formula	space group	system	functional	remark	result
Sc5Si3	P63/mcm, hexagonal	Cd on the Sc site (15-fold site), site fraction 1/20	DFT (r2SCAN)	-	density of states within about 0.4 eV of the Fermi energy 0.589 states/eV per atom
TaWN2	P-3m1, trigonal	-	DFT (LDA)	-	density of states within about 0.4 eV of the Fermi energy 0.367 states/eV per atom
ordered Al0.375In0.625	Amm2, orthorhombic	-	rev-vdW-DF2	-	density of states within about 0.4 eV of the Fermi energy 0.462 states/eV per atom
TaNb2Ru5	Pbam, orthorhombic	Zr on the Ta site, site fraction 1/4	r2SCAN+SOC	-	density of states within about 0.4 eV of the Fermi energy 0.537 states/eV per atom
ordered AuIn0.5Al1.5	P-4m2, tetragonal	neutral antisite Au on the In sublattice, 24 atoms/cell	DFT-PBEsol	-	density of states within about 0.4 eV of the Fermi energy 0.317 states/eV per atom
ZrW5N6	P-3m1, trigonal	-	DFT-PBEsol	-	density of states within about 0.4 eV of the Fermi energy 0.580 states/eV per atom
Lu4Rh7Ge6	Im-3m	neutral Rh interstitial, 34-atom cell	DFT-PBEsol	-	density of states within about 0.4 eV of the Fermi energy 0.430 states/eV per atom
Np2Pd2In	P4/mbm, tetragonal	-	hybrid DFT (HSE06)	not the ground state; doubtful: the cells may be in different spin or electronic states, so their differences needn't come from the stated change	density of states within about 0.4 eV of the Fermi energy 0.510 states/eV per atom; spin polarization near the Fermi level 12.53 %